Simulation summary

At the r2SCAN meta-GGA level, Ta2Pt9Ag (space group P4/mmm) (remark: metallic, and in good metals electrons carry most of the heat) shows a K/μ of 2.69, a longitudinal sound velocity vL of 4.36 km s⁻¹, a transverse acoustic velocity of 2.18 km s⁻¹, an average elastic wave velocity vm of 2.44 km s⁻¹, a Debye temperature of 291 K and a lower limit of lattice thermal conductivity of 0.78 W m-1 K-1.

According to r2SCAN meta-GGA, Er2(SO4)3 (space group Pbcn) has an effective mass of electrons along the crystallographic a axis of 0.65 m0, an effective mass of electrons along the crystallographic c axis of 0.68 m0 and an electron effective mass me* along the b direction of 0.79 m0.

According to r2SCAN meta-GGA, manganese zirconium selenide (MnZr2Se4) (space group C2/m) has a Mn-site Vzz of -3.36 ×10²¹ V/m², a ηQ(Mn) of 0.41, an absolute value of the nuclear quadrupole coupling constant of manganese of 26.8 MHz, a highest Mn NQR frequency of 7.81 MHz, a Zr-site Vzz of -4.42 ×10²¹ V/m² and a ηQ(Zr) of 0.05.

At the r2SCAN meta-GGA level, the Zr-Rh-Al compound Zr6RhAl2 (space group P-62m) shows a small-sphere absorption in water over the 400–700 nm range of 14 μm²/μm³ and a small-sphere absorption in water over the 700–1350 nm range of 5.3 μm²/μm³.

At the r²SCAN+rVV10 level, a Si2N2O(100)/BaCu2O2(100) junction shows a shortest nearest-neighbor distance across the interface of 1.95 Å.

At the r2SCAN meta-GGA level, the (10-11) surface of Mn2TiV3(PO4)6 (space group R3) (ending in O over O and PO) shows a workfunction of 7.06 eV.

According to r2SCAN meta-GGA, hcp Ru (space group P63/mmc) (at 600 K) (remark: metallic, and in good metals electrons carry most of the heat; the lattice part leaves out scattering by electrons, so may be too high) has an a-axis phonon thermal conductivity κph of 25 W m-1 K-1, a lattice contribution to the b-axis thermal conductivity of 25 W m-1 K-1 and a c-axis lattice thermal conductivity of 41 W m-1 K-1.

At the r2SCAN meta-GGA level, lithium calcium antimonide (LiCaSb) (space group Pnma) shows a hole effective mass along a of 0.16 m0, an effective mass of holes in the c direction of 0.52 m0 and a m*h,b of 0.71 m0.

At the r²SCAN with spin–orbit coupling level, IrPSe (space group Pca21) shows a VB spin splitting of 99 meV, a spin-orbit-induced spin splitting in the conduction band of 8 meV and a CB spin-splitting coefficient α of 0.18 eV Å.

At the r2SCAN meta-GGA level, the (001) surface of SrPd2Si2 (space group I4/mmm) shows a workfunction of 1.62 eV.

At the r2SCAN meta-GGA level, the Au-In-Ga compound Au3In2Ga (space group Cmcm) shows a volume per atom of 20.8 Å3/atom.

According to r²SCAN+U, SrCr2SnO6 (space group R3) has a ΔE to next VB (same spin) of 0.11 eV.